1. F₆TaV [R3̄m]: GW (G₀W₀@r²SCAN) calculated energy band gap 3.0 eV
2. BBeGaO₄ [R3]: hybrid DFT (HSE06) calculated smallest direct gap 6.46 eV
3. β-vanadium(V) oxide [P2₁/m], biaxially strained by -1.2% in the (001) plane: r²SCAN+D3(BJ) minimum optical phonon frequency ω_min at the Γ point (imaginary modes negative) 101.0 cm-1
4. ordered In₀.₆Ga₀.₄ [P4/mbm]: DFT (r2SCAN) ρλ along the worst axis 10.9 ×10⁻¹⁶ Ω m²
5. scheelite-type silver perrhenate, at T = 300 K: DFT (r2SCAN) percentage ratio of third-order to harmonic forces under classical thermal sampling 15, Γ_4ph as a percentage of Γ_total for heat-carrying phonons 23, off-diagonal contribution to lattice thermal conductivity in percent 31
6. KLiNp2Se4 [Cmcm]: r²SCAN+rVV10 hull distance 6 meV per atom, energy of cohesion 4.64 eV per atom, crystallographic density D_x 6.28 g cm⁻³, E_form (SOC) -1.694 eV per atom
7. C6H18Cl4N2Pd [P-1]: r²SCAN+rVV10 electron DOS effective mass 6.8 m_0, effective conduction band density of states (300 K) 4.5e+20 cm⁻³, gap to the next-higher conduction band 0.00 eV, effective hole mass 2.0 m_0, valence-band density-of-states effective mass 6.1 m_0, VB effective density of states at 300 K 3.8e+20 cm⁻³
8. Rb₂SeTe₂Tl₂ [C2/m]: r²SCAN+rVV10 electron occupation of the 4p subshell per rubidium atom 6.0, centre of gravity of the occupied Rb 4p states with respect to the Fermi energy -11.52 eV, electron occupation of the 6s subshell per thallium atom 1.6, centre of gravity of the occupied Tl 6s states with respect to the Fermi energy -5.57 eV, electron occupation of the 6p subshell per thallium atom 1.4, electron occupation of the 5s subshell per tellurium atom 1.8
9. CuNaS₃Zr [Cmcm], n-type carriers: r²SCAN+SOC (remark: The undoped crystal's own electrons and holes change the coefficient by 10 μV/K or more up to 10¹⁸ per cm³ at 600 K and up to 10¹⁹ at 900 K, and the second set's often at heavier doping and lower temperature too. Those values hang on the gap, and on giving electrons and holes the same relaxation time. r2SCAN usually makes a gap too narrow. HSE06 gives these bands a gap of 1.40 eV) thermopower at 900 K for a doping level of 1e+18 cm⁻³ -127 uV/K, thermopower at 900 K for a doping level of 1e+19 cm⁻³ -475 uV/K, thermopower at 900 K for a doping level of 1e+20 cm⁻³ -333 uV/K, thermopower at 900 K for a doping level of 1e+21 cm⁻³ -135 uV/K
10. Ba4La4Cu4O9(BO3)3 [Pmm2]: r²SCAN+U Drude plasma energy ħΩ_p 1.28 eV, root-mean-square Fermi velocity 3.84 ×10⁵ m/s, electrical resistivity times electron MFP 119 ×10⁻¹⁶ Ω m², ħω_p,min 0.04 eV, maximum Drude plasma frequency 2.22 eV, ρ_0λ along the best axis 39.6 ×10⁻¹⁶ Ω m²
11. Co3Ga [I4/mmm]: DFT-PBEsol (remark: doubtful) c-axis length 6.800 angstrom
12. Ba₂CaSe₄Sr [P2/m], holes: r²SCAN+SOC thermopower at 300 K for a doping level of 1e+18 cm⁻³ 500 uV/K, thermopower at 300 K for a doping level of 1e+19 cm⁻³ 307 uV/K, thermopower at 300 K for a doping level of 1e+20 cm⁻³ 140 uV/K, thermopower at 300 K for a doping level of 1e+21 cm⁻³ 46 uV/K
13. Br₄I₂MnRb₂ [I4/mmm]: r²SCAN+U+rVV10 unsigned on-site spin magnetic moment (Mn, w/ SOC) 3.88 μB, unsigned on-site spin magnetic moment (I, w/ SOC) 0.14 μB, net μ_spin (SOC) 3.28 μB per formula unit
14. EuF₆Si [R3̄m]: DFT (r2SCAN) nearest-neighbour bond length d(Si–F) 1.69 angstrom, nearest-neighbour bond length d(Eu–F) 2.67 angstrom
15. ScH₂/AlGaN₂ (101̄0) stack: r²SCAN with HSE06 band edges (remark: this method failed its lab check) Schottky barrier Φ_n 1.92 eV, Schottky barrier Φ_p 2.26 eV
16. TaB₂ (101̄1) (P6/mmm)/CdSe (101̄0) (P6₃mc) junction, lattice match 3: r²SCAN+rVV10 (remark: this method failed a lab check: work of separation) work of separation 0.951 J/m²
17. Al₃As₂P [Immm]: r²SCAN+D4 formation energy -0.3 eV per atom
18. Ba2AlSbS5 [Pnma]: r²SCAN+rVV10 hull distance 0.0 meV per atom, energy of cohesion 4.59 eV per atom, crystallographic density D_x 4.01 g cm⁻³, E_form (SOC) -1.654 eV per atom
19. (111) FeSi-type chromium monosilicide surface, without spin polarization: DFT-PBEsol specific surface energy 2.8 J/m²
20. Ag₂BaCuF₈ [I4̄]: DFT (r2SCAN) bulk/shear modulus ratio 5.14, longitudinal sound velocity v_L 3.72 km s⁻¹, transverse sound velocity 1.46 km s⁻¹, mean sound velocity v_m 1.66 km s⁻¹, Debye temperature θ_D 205 K, minimum phonon thermal conductivity 0.64 W/m·K
21. Rh₂Ta₅V [P4̄m2]: DFT (r2SCAN) Bader partial charge averaged over Ta sites 0.60 e, Bader partial charge averaged over V sites 0.74 e, Bader partial charge averaged over Rh sites -1.86 e
22. BaGaLaO₄ [P2₁/m]: hybrid DFT (HSE06) calculated smallest direct gap 5.19 eV, calculated E_g^SOC 5.19 eV
23. Al₆FeNi₅ [Cmmm]: DFT (r2SCAN) total magnetic moment per atom 0.1 Bohr magnetons per atom
24. AlAu₁₄Cr [Amm2]: DFT (r2SCAN) ρλ along the worst axis 15.5 ×10⁻¹⁶ Ω m², current spin polarisation P -8 %
25. AsYZr [P4/nmm]: DFT (r2SCAN) out-of-plane (c-axis) ρλ product 40.73 10⁻¹⁶ Ω m²
26. BaMgAg2 [R-3m]: DFT (r2SCAN) colour parameter L* 85, redness (a*) -1, CIE b* 12, C* (CIELAB color) 12
27. HfScSn₄ [Amm2]: DFT (r2SCAN) Bader partial charge averaged over Sc sites 1.43 e, Bader partial charge averaged over Hf sites 1.28 e, Bader partial charge averaged over Sn sites -0.68 e
28. La3YN4 [P2/c]: DFT (r2SCAN) (remark: has imaginary modes) softest phonon mode frequency (negative if unstable) -186 cm-1, ω_max 509 cm-1
29. Sc(C₂H₃O₃N₂)(OH)F [P1̄]: hybrid DFT (HSE06) static ε_r 4
30. IrPt₁₂Rh₃ [P4/mmm]: DFT (r2SCAN) total magnetic moment per atom 0.0 Bohr magnetons per atom
31. Ge₂NbO₆Sc [Amm2]: DFT-PBEsol formation energy -2.3 eV per atom
32. In₂MgRh₃ [P4/mmm]: DFT (r2SCAN) volume-normalised absorption cross-section of a small spherical particle in water over 400–700 nm 20 μm²/μm³, volume-normalised absorption cross-section of a small spherical particle in water over 700–1350 nm 6.0 μm²/μm³